Calculated properties

We ran the study of a defect (r2SCAN, against HSE06's band edges) on the Be(B) defect in β-silicon triboride and found that its ΔEf of the defect at midgap under optimal growth conditions for its formation is 2.52 eV.

We ran the study of a defect (r2SCAN, against HSE06's band edges) on the Sb(Si) defect in 4H-silicon carbide and found that its ΔEf of the defect at midgap under optimal growth conditions for its formation is 3.05 eV and its ΔHf of the defect at EF = E_VBM + Eg/2 on its energetically preferred site, in its most favorable growth limit is 3.05 eV.

We ran the study of a defect (r2SCAN+rVV10, against HSE06's band edges) on Mg on In's site in In7AlSb8 [F-43m] and found that its ΔEf of the defect at midgap under optimal growth conditions for its formation is 0.34 eV and its ΔHf of the defect at EF = E_VBM + Eg/2 on its energetically preferred site, in its most favorable growth limit is 0.34 eV.

When the H(i) defect in Ca3MgSnTe5 [P3m1, no. 156] is calculated with the study of a defect (r2SCAN+rVV10, against HSE06's band edges, with one trapped carrier's self-interaction removed), the ΔEf of the defect at midgap under optimal growth conditions for its formation is 0.32 eV.